The (100) face of BrI4Na5 in #139 (d_slab = 9.0 Å) was studied in HSE06, where its surface energy equals 0.19 J/m2.